Calculated properties

crystal & symmetry & case & functional & remark & result \\
\hline
V4I5Br3 & Cm & - & rVV10 & not the ground state & theoretical energy gap 1.1 eV \\
orthorhombic CoCu3Y4 & Pmm2 & - & r²SCAN & - & elastic tensor component C44 26.9 GPa; elastic tensor component C55 18.0 GPa; elastic tensor component C66 34.1 GPa \\
Ba2HfO4 & Pbam & holes & HSE06+SOC & - & Seebeck coefficient S at room temperature and doping concentration 1e+18 cm⁻³ 686 μV/K; Seebeck coefficient S at room temperature and doping concentration 1e+19 cm⁻³ 489 μV/K; Seebeck coefficient S at room temperature and doping concentration 1e+20 cm⁻³ 300 μV/K; Seebeck coefficient S at room temperature and doping concentration 1e+21 cm⁻³ 138 μV/K \\
monoclinic Ba2CaSe4Sn & P2/m & - & r2SCAN+SOC & - & σ/τ at zero doping and T = 900 K 0.00023 ×10¹⁸ per Ω m s \\
rhombohedral Dy2Fe3Ni & R-3m & - & r²SCAN & 4f moments left out & maximum on-site magnetic moment 2.63 μB; saturation magnetization 0.76 T; magnitude of the spin polarisation P at the Fermi energy 51 %; magnetic energy difference ΔE = E_other − E_FM (lowest-energy other order) 62 meV per magnetic atom \\
hexagonal AsCs3 & P63cm & neutral Cs monovacancy (VCs) (next to 4 As and 8 Cs), 24-atom simulation cell & LDA & - & theoretical ε(lowest unoccupied) − ε(highest occupied) 0.000 eV \\
orthorhombic GeLi2Te3 & Cmc21 & - & HSE06 & - & theoretical minimum direct band gap 1.84 eV \\
monoclinic B2S6Sr3 & C2/c & S monovacancy (VS), on the 8f position with (x, y, z) = (0.07, 0.2, 0.93) & DD-RSH-CAM & - & double donor level (+2/+1) above E_v 2.24 eV; double donor level (+2/+1) below E_c 1.99 eV; donor level (+1/0) above E_v 2.56 eV; donor level (+1/0) below E_c 1.66 eV; acceptor level (0/−1) above E_v 3.84 eV; acceptor level (0/−1) below E_c 0.39 eV \\
HfGe2 & Cmcm & - & r2SCAN+rVV10 & - & density 10.18 g cm⁻³; formation energy with respect to competing phases -35 meV/atom; crystal binding energy relative to isolated atoms 5.45 eV per atom; electronic density of states at the Fermi level N(E_F) 0.26 per eV per atom \\
orthorhombic GeRhTa & Pnma & - & r²SCAN & - & theoretical E_gap with SO coupling 0.00 eV \\
Na2ZnSiO4 & Pc & - & r²SCAN & - & Na root mean square displacement (1D RMSD) at 298 K 0.118 angstrom; Zn root mean square displacement (1D RMSD) at 298 K 0.089 angstrom; Si root mean square displacement (1D RMSD) at 298 K 0.077 angstrom; O root mean square displacement (1D RMSD) at 298 K 0.103 angstrom \\
C17H17NO & P21 & - & r2SCAN+rVV10 & - & elastic tensor component C11 17.5 GPa; elastic tensor component C12 8.9 GPa; elastic tensor component C13 9.9 GPa; elastic tensor component C22 21.2 GPa; elastic tensor component C23 9.5 GPa; elastic tensor component C33 16.8 GPa \\